Calculated properties

With r2SCAN, we obtain for La3Ga3Al2SnO14 (P321, trigonal) a volume of 13.2 Å³/atom.

With PBEsol, we obtain for scandium indium gallium nitride (Sc2InGaN4) (Pm, monoclinic) (constrained to the Sc2InAlN4 lattice) a computed E_g^dir of 1.756 eV.

Calculations on MoTe2 (P21/m) with r²SCAN+rVV10 yield a linear strain along a (%) per 1% increase in volume of 0.05, a percentage b-axis strain at 1% volumetric strain of 0.00 and a % change in c per 1% change in cell volume of 0.93.

Calculations on EuTiF6 (Fm-3m) with r2SCAN yield an electron band mass of 2.90 mₑ.